| crystal | symmetry | functional | remark | formation energy per atom [eV atom⁻¹] |
|---|---|---|---|---|
| Ca1 P1 Ru1 | No. 129 | r2SCAN meta-GGA | - | -0.92 |
| Ta1 W2 | No. 67 | rMS-RPBEl | doubtful: it includes the strain energy of another functional's geometry | -0.04 |
| Au1 Hf1 Pt2 | No. 139 | DFT (PBEsol) | - | -0.89 |
| Na1 O6 U1 V1 | No. 14 | r2SCAN meta-GGA | - | -2.85 |
| C4H9NO2Se | P-1 | r2SCAN+D3(BJ)-ATM | - | -0.41 |
| BaIrAlO6 | P-31c | DFT (PBEsol) | - | -1.86 |
| Ni1 O3 Sn1 | No. 161 | r2SCAN+U | - | -1.65 |
| HfMn4Sn | F-43m | r2SCAN meta-GGA | - | -0.09 |
| Cr1 Cs1 O8 Se2 | No. 147 | r2SCAN meta-GGA | - | -1.32 |
| MnAuZn2 | I4/mmm | r2SCAN meta-GGA | - | -0.19 |
| ZnSc2O4 | Fd-3m | r2SCAN meta-GGA | - | -3.18 |
| Bi4 In1 Mg5 | No. 12 | r2SCAN+rVV10 | - | -0.20 |
| Al1 In1 P1 Sb1 | No. 160 | r2SCAN meta-GGA | - | -0.29 |
| Ag6 Ca1 Zn6 | No. 71 | r2SCAN meta-GGA | - | -0.16 |
| Mo4 O16 Pb3 Sn1 | No. 146 | DFT (PBEsol) | - | -1.81 |
| CeAm2O4 | Pbam | r2SCAN+U | - | -3.36 |
| Cu5 Mg4 O18 Te3 | No. 15 | r2SCAN+U | - | -1.58 |
| Br2 Cl1 Ge1 Rb1 | No. 123 | r2SCAN+rVV10 | - | -1.28 |
| N12 P6 Pb4 S1 | No. 217 | r2SCAN meta-GGA | - | -0.39 |
| Mo2 Ta3 | No. 139 | DFT (PBEsol) | - | -0.17 |
| Br7 In3 Np1 | No. 8 | r2SCAN+rVV10 | - | -1.11 |
| InGa2Al3P6 | P3m1 | HSE06 hybrid DFT | - | -0.57 |
| Be1 Cu1 Hg1 Se3 | No. 44 | BEEF-vdW | doubtful: it includes the strain energy of another functional's geometry | -0.24 |
| Ge2 Hf1 Zr1 | No. 166 | r2SCAN meta-GGA | - | -0.77 |
| SnZr2Se3Te3 | Cm | HSE06 hybrid DFT | doubtful: it includes the strain energy of another functional's geometry | -0.90 |
| Ni2 O5 P1 | No. 141 | r2SCAN meta-GGA | - | -1.71 |
| C2 Nb3 Sb2 Ta1 | No. 156 | DFT (PBEsol) | - | -0.48 |
| Ge3 Sn1 | No. 115 | DFT-LDA | - | 0.04 |
| Fe2 Rh1 Ta1 | No. 216 | r2SCAN meta-GGA | - | -0.16 |
| S2 Se2 Sn2 Te2 Ti1 | No. 12 | rev-vdW-DF2 | - | -0.51 |
| Cu7Ge | Fm-3m | vdW-DF | - | 0.04 |
| Al1 C3 La3 | No. 51 | r2SCAN+D4 | - | -0.37 |